hybrid DFT (HSE06) predicts that the Sc_Mg defect in wurtzite-derived Mg2PN3 (remark: further charges may be stable) has a transition level ε(+1/0) measured from the VBM of 3.94 eV, a transition level ε(+1/0) measured down from the CBM of 1.13 eV, a transition level ε(0/-1) measured from the VBM of 4.50 eV, a transition level ε(0/-1) measured down from the CBM of 0.56 eV, a transition level ε(-1/-3) measured from the VBM of 4.80 eV and a transition level ε(-1/-3) measured down from the CBM of 0.27 eV. DFT (r2SCAN) gives MgAlSi (P4/nmm) an electronic density of states at the Fermi level N(E_F) of 0.35 per eV per atom. PET-OMat-S (machine-learned potential) predicts that MgCd4S5 (I-4) has a single-crystal elastic constant C44 of 26.30 GPa and a Poisson's ratio (Hill) of 0.347. MACE-MPA-0 (machine-learned potential) predicts that HfRuCoSi (F-43m) has an enthalpy of formation of -0.60 eV per atom. DFT (r2SCAN) gives Cu2Te2O5Br2 (P-4) (at a temperature of 600 K) a Λ_median of heat-carrying phonons of 6.3 nm, a median v_g of heat-carrying phonons of 1.6 km/s and a median relaxation time τ of the heat carriers of 3.9 ps. hybrid DFT (HSE06) gives Sr3NdTi4O12 (Pm) (remark: 4f levels left out) a calculated energy band gap of 0.00 eV. r2SCAN+U gives FeTaO4 (Pbcn) (at 300 K) a single-grain lattice thermal conductivity κ_l (a axis, 100 nm grain) of 4.0 W/m-K, a phonon thermal conductivity in the b direction inside one 100 nm grain of 4.5 W/m-K and a c-axis κ_ph within one 100 nm crystallite of 4.8 W/m-K. DFT (r2SCAN) gives HgZn2S3 (Fdd2) a position of the strongest Raman peak of 54 cm^-1, a percent area of the most intense Raman band of 26, a Raman efficiency of the strongest peak of 490 ×10⁻⁹ per cm per sr, a total Raman scattering efficiency of 1900 ×10⁻⁹ per cm per sr and an average ion-clamped dielectric constant of 6.40. TM gives the (110) surface of SrAgBi (F-43m) (12.5-Å-thick slab) (remark: doubtful: the gap is so narrow that the bands may be crossed or inverted) a calculated direct band gap of 0.137 eV. hybrid DFT (HSE06) gives the B_Al–Mg_Al pair in aluminum nitride (remark: shallow levels aren't counted) a q_max (most positive stable charge) of 1 e and a min. stable charge state of -1 e. r2SCAN+rVV10 with HSE06 band edges predicts that N on Se's site in In2Se2S (I41md) (in the growth that favours it most) has an E_f(q = +1, E_F = E_VBM) of 2.42 eV, an E_f(q = 0, E_F = E_VBM) of 2.96 eV and an E_f(q = -1, E_F = E_VBM) of 4.13 eV. hybrid DFT (HSE06) predicts that Au on Si's site next to interstitial Fe in diamond cubic Si (Fd-3m) has a complex binding energy (isolated defects minus complex) for p-type limit, E_F = E_v of 0.62 eV, a complex binding energy (isolated defects minus complex) for E_F = E_v + E_g/2 of 0.95 eV, a complex binding energy (isolated defects minus complex) for n-type limit, E_F = E_c of 1.02 eV and a complex binding energy (isolated defects minus complex) for neutral pair from neutral constituents of 1.11 eV. r2SCAN+U gives MnGaBr2F (P4/mmm) a shortest Mn–F distance of 2.00 Å, a shortest Mn–Br distance of 2.72 Å and a shortest Ga–Br distance of 3.37 Å. PET-OMat-S (machine-learned potential) gives Mo5RuAgAl (Pmm2) a volume per atom of 15.5 Å³ per atom. r2SCAN+rVV10 predicts that C17H13CoN2Se2 (P-1) has a N 2p electron count per atom (filled states) of 3.5, a mean energy of the filled nitrogen 2p states measured from the valence band edge of -4.15 eV, a H 1s electron count per atom (filled states) of 0.7, a mean energy of the filled hydrogen 1s states measured from the valence band edge of -7.10 eV, a Co 3d electron count per atom (filled states) of 7.7 and a mean energy of the filled cobalt 3d states measured from the valence band edge of -1.81 eV. DFT (r2SCAN) gives Ca4Mn3RuSi4 (P-4m2) a calculated energy band gap of 0.00 eV. r2SCAN+rVV10 gives C8H4Cl2N2 (C2/c) a Cl 3p electron count per atom (filled states) of 5.0 and a mean energy of the filled chlorine 3p states measured from the valence band edge of -3.18 eV. DFT-PBEsol gives FeCo3Pt2 (P2/m) a N(E) within ~0.2 eV of E_F of 1.105 states/eV per atom, a spin polarization around the Fermi energy of -56.60 % and a maximum atom-resolved spin moment of 2.764 Bohr magnetons. LC-ωPBE predicts that rhombohedral antimony(III) telluride (R-3m) (geometry: r2SCAN-rVV10) has a calculated energy band gap of 3.56 eV. As measured, it has a band gap of 0.3 eV (rhombohedral). DFT (r2SCAN) gives Sb2O(SO4)(TeO3) (P-1) a hole effective mass at 18 degrees from the direction perpendicular to the bc plane of 1.6 m_0, a m*_h (∥ [01−1]) of 2.1 m_0 and a hole mass along an axis tilted 10° from [1−1−1] of 3.0 m_0. r2SCAN+rVV10 with HSE06 band edges predicts that interstitial H in LiNb6Cl19 (Pmma) has a photoluminescence linewidth at 300 K for recombination of a valence-band hole with the defect in charge state 0 of 0.22 eV. r2SCAN+U shifted to the HSE06 gap gives Li2ScTiO4 (Imm2) a calculated absorption onset energy minus bandgap of 1.35 eV, a photon energy at which the direct absorption coefficient reaches 10 μm⁻¹ of 3.47 eV, an α_dir(589 nm) of 0.11 per μm and a photovoltaic efficiency limit of a 0.5 μm film from direct optical transitions of 6.1 %. DFT (r2SCAN) predicts that Cd2OS (Cm) has an enthalpy of formation of -0.95 eV per atom. r2SCAN+rVV10 predicts that Ba2TiSe4 (P21/m) has a centroid of the Ba-projected phonon DOS of 79 cm^-1, a centroid of the Ti-projected phonon DOS of 293 cm^-1 and a centroid of the Se-projected phonon DOS of 123 cm^-1.